Simulation summary

DFT-r2SCAN run on AgScTe2O8 (space group Cmmm) finished: imaginary part of the dielectric constant due to interband transitions at 3 eV = 1.4, imaginary part of the dielectric constant due to interband transitions at 5 eV = 1.9
DFT-r2SCAN run on Zr3GaC2 (space group P63/mmc) finished: imaginary part of the dielectric constant due to interband transitions at 0.5 eV = 35, imaginary part of the dielectric constant due to interband transitions at 0.75 eV = 27, imaginary part of the dielectric constant due to interband transitions at 1 eV = 23, imaginary part of the dielectric constant due to interband transitions at 1.25 eV = 18, imaginary part of the dielectric constant due to interband transitions at 1.5 eV = 17, imaginary part of the dielectric constant due to interband transitions at 2 eV = 18
DFT-r2SCAN run on Mg₂Pt₃Ga (space group #166) finished: imaginary part of the dielectric constant due to interband transitions at 0.5 eV = 31, imaginary part of the dielectric constant due to interband transitions at 0.75 eV = 18, imaginary part of the dielectric constant due to interband transitions at 1 eV = 36, imaginary part of the dielectric constant due to interband transitions at 1.25 eV = 47, imaginary part of the dielectric constant due to interband transitions at 1.5 eV = 32, imaginary part of the dielectric constant due to interband transitions at 2 eV = 21
DFT-r2SCAN run on Mn₂CoAu (space group #123) finished: imaginary part of the dielectric constant due to interband transitions at 3 eV = 18, imaginary part of the dielectric constant due to interband transitions at 5 eV = 5.2
DFT-r2SCAN run on VIr₂Al₈ (space group #71) finished: imaginary part of the dielectric constant due to interband transitions at 0.5 eV = 8.4, imaginary part of the dielectric constant due to interband transitions at 0.75 eV = 13, imaginary part of the dielectric constant due to interband transitions at 1 eV = 19, imaginary part of the dielectric constant due to interband transitions at 1.25 eV = 20, imaginary part of the dielectric constant due to interband transitions at 1.5 eV = 23, imaginary part of the dielectric constant due to interband transitions at 2 eV = 17
DFT-r2SCAN run on La₃Pd₃Ge₈ (space group #12) finished: imaginary part of the dielectric constant due to interband transitions at 3 eV = 14, imaginary part of the dielectric constant due to interband transitions at 5 eV = 8.8
DFT-r2SCAN run on Sc₄Se₃S₂ (space group #12) finished: imaginary part of the dielectric constant due to interband transitions at 0.5 eV = 18, imaginary part of the dielectric constant due to interband transitions at 0.75 eV = 11, imaginary part of the dielectric constant due to interband transitions at 1 eV = 5.4, imaginary part of the dielectric constant due to interband transitions at 1.25 eV = 2.7, imaginary part of the dielectric constant due to interband transitions at 1.5 eV = 1.8, imaginary part of the dielectric constant due to interband transitions at 2 eV = 1.3
DFT-r2SCAN run on PdAuAl (space group #189) finished: imaginary part of the dielectric constant due to interband transitions at 0.5 eV = 19, imaginary part of the dielectric constant due to interband transitions at 0.75 eV = 15, imaginary part of the dielectric constant due to interband transitions at 1 eV = 18, imaginary part of the dielectric constant due to interband transitions at 1.25 eV = 25, imaginary part of the dielectric constant due to interband transitions at 1.5 eV = 32, imaginary part of the dielectric constant due to interband transitions at 2 eV = 26
DFT-r2SCAN run on Cr₃GaC (space group #221) finished: imaginary part of the dielectric constant due to interband transitions at 3 eV = 20, imaginary part of the dielectric constant due to interband transitions at 5 eV = 14
DFT-r2SCAN run on TiGeSi (space group Fdd2) finished: imaginary part of the dielectric constant due to interband transitions at 0.5 eV = 24, imaginary part of the dielectric constant due to interband transitions at 0.75 eV = 29, imaginary part of the dielectric constant due to interband transitions at 1 eV = 27, imaginary part of the dielectric constant due to interband transitions at 1.25 eV = 26, imaginary part of the dielectric constant due to interband transitions at 1.5 eV = 23, imaginary part of the dielectric constant due to interband transitions at 2 eV = 21
DFT-r2SCAN run on ZrTiRh (space group #129) finished: imaginary part of the dielectric constant due to interband transitions at 0.5 eV = 89, imaginary part of the dielectric constant due to interband transitions at 0.75 eV = 52, imaginary part of the dielectric constant due to interband transitions at 1 eV = 45, imaginary part of the dielectric constant due to interband transitions at 1.25 eV = 36, imaginary part of the dielectric constant due to interband transitions at 1.5 eV = 30, imaginary part of the dielectric constant due to interband transitions at 2 eV = 32
DFT-r2SCAN run on Mg5Ag2Ga5 (space group C2/m) finished: imaginary part of the dielectric constant due to interband transitions at 0.5 eV = 94, imaginary part of the dielectric constant due to interband transitions at 0.75 eV = 60, imaginary part of the dielectric constant due to interband transitions at 1 eV = 40, imaginary part of the dielectric constant due to interband transitions at 1.25 eV = 33, imaginary part of the dielectric constant due to interband transitions at 1.5 eV = 33, imaginary part of the dielectric constant due to interband transitions at 2 eV = 28
DFT-r2SCAN run on AgAuSn (space group #166) finished: imaginary part of the dielectric constant due to interband transitions at 0.5 eV = 38, imaginary part of the dielectric constant due to interband transitions at 0.75 eV = 44, imaginary part of the dielectric constant due to interband transitions at 1 eV = 41, imaginary part of the dielectric constant due to interband transitions at 1.25 eV = 38, imaginary part of the dielectric constant due to interband transitions at 1.5 eV = 25, imaginary part of the dielectric constant due to interband transitions at 2 eV = 14
DFT-r2SCAN run on La₂Rh₅Cu₂In (space group #127) finished: imaginary part of the dielectric constant due to interband transitions at 0.5 eV = 72, imaginary part of the dielectric constant due to interband transitions at 0.75 eV = 56, imaginary part of the dielectric constant due to interband transitions at 1 eV = 40, imaginary part of the dielectric constant due to interband transitions at 1.25 eV = 33, imaginary part of the dielectric constant due to interband transitions at 1.5 eV = 28, imaginary part of the dielectric constant due to interband transitions at 2 eV = 18
DFT-r2SCAN run on Ni₃Te₄Se₂ (space group #12) finished: imaginary part of the dielectric constant due to interband transitions at 3 eV = 12, imaginary part of the dielectric constant due to interband transitions at 5 eV = 4.7
DFT-r2SCAN run on CaScHf₂N₄ (space group #74) finished: imaginary part of the dielectric constant due to interband transitions at 0.5 eV = 0.99, imaginary part of the dielectric constant due to interband transitions at 0.75 eV = 0.29, imaginary part of the dielectric constant due to interband transitions at 1 eV = 0.16, imaginary part of the dielectric constant due to interband transitions at 1.25 eV = 1.7, imaginary part of the dielectric constant due to interband transitions at 1.5 eV = 0.80, imaginary part of the dielectric constant due to interband transitions at 2 eV = 0.25
r2SCAN+rVV10 run on Th3P4-type La₃Te₄ finished: imaginary part of the dielectric constant due to interband transitions at 3 eV = 9.0, imaginary part of the dielectric constant due to interband transitions at 5 eV = 9.4
DFT-r2SCAN run on Nb₄CS₅ (space group #12) finished: imaginary part of the dielectric constant due to interband transitions at 0.5 eV = 5.1, imaginary part of the dielectric constant due to interband transitions at 0.75 eV = 7.5, imaginary part of the dielectric constant due to interband transitions at 1 eV = 9.6, imaginary part of the dielectric constant due to interband transitions at 1.25 eV = 13, imaginary part of the dielectric constant due to interband transitions at 1.5 eV = 14, imaginary part of the dielectric constant due to interband transitions at 2 eV = 19
DFT-r2SCAN run on CuAl2O4 (space group Fd-3m) finished: imaginary part of the dielectric constant due to interband transitions at 3 eV = 1.6, imaginary part of the dielectric constant due to interband transitions at 5 eV = 0.48
DFT-r2SCAN run on Sr₄Pt₂Zn₃ (space group #12) finished: imaginary part of the dielectric constant due to interband transitions at 0.5 eV = 56, imaginary part of the dielectric constant due to interband transitions at 0.75 eV = 40, imaginary part of the dielectric constant due to interband transitions at 1 eV = 32, imaginary part of the dielectric constant due to interband transitions at 1.25 eV = 24, imaginary part of the dielectric constant due to interband transitions at 1.5 eV = 19, imaginary part of the dielectric constant due to interband transitions at 2 eV = 11
DFT-r2SCAN run on MgPt₃B (space group #166) finished: imaginary part of the dielectric constant due to interband transitions at 3 eV = 13, imaginary part of the dielectric constant due to interband transitions at 5 eV = 6.1
DFT-r2SCAN run on Sc₂MgSi₂ (space group #127) finished: imaginary part of the dielectric constant due to interband transitions at 3 eV = 11, imaginary part of the dielectric constant due to interband transitions at 5 eV = 9.1
DFT-r2SCAN run on YPt6Sn (space group P4/mmm) finished: imaginary part of the dielectric constant due to interband transitions at 3 eV = 15, imaginary part of the dielectric constant due to interband transitions at 5 eV = 8.7
DFT-r2SCAN run on Au₂GeSb (space group #166) finished: imaginary part of the dielectric constant due to interband transitions at 0.5 eV = 112, imaginary part of the dielectric constant due to interband transitions at 0.75 eV = 67, imaginary part of the dielectric constant due to interband transitions at 1 eV = 35, imaginary part of the dielectric constant due to interband transitions at 1.25 eV = 28, imaginary part of the dielectric constant due to interband transitions at 1.5 eV = 27, imaginary part of the dielectric constant due to interband transitions at 2 eV = 21